Calculated properties

Compound; Method; ρ_acoustic/ρ_total for holes, to the nearest 5% [%]; Hole transport relaxation time τh [fs]; μh (best axis, full matrix elements) [cm² V⁻¹ s⁻¹]; Magnitude of the Seebeck coefficient at a hole concentration of 10¹⁸ cm⁻³ in that model [uV/K]; m*_DOS,h (HSE06 bands) [m_e]; μ(m*_DOS/m0)^(3/2) for holes [cm² V⁻¹ s⁻¹]
B3 BeS; PBEsol, with HSE06's band energies; 25; 61; 140; 490; 1.37; 220